Computed values

| compound | space group | case | method | calculated minimum direct band gap [eV] | lab value |
|---|---|---|---|---|---|
| rhombohedral C₃I₃N₃ | R-3c | at 3 GPa | r2SCAN+D3(BJ) | 2.470 | - |
| monoclinic ordered ZrS₀.₈Se₁.₂ | C2/m | - | rev-vdW-DF2 | 0.511 | - |
| monoclinic Sb₂O₃ | P2₁/m | at 4 GPa | HSE06+D3(BJ) | 3.467 | Sb2O3 (orthorhombic, Pccn) at ambient pressure: optical gap 3.3 eV |
| monoclinic YInCu₂Te₄ | P2/m | - | GW (G0W0 from r2SCAN) | 0.261 | - |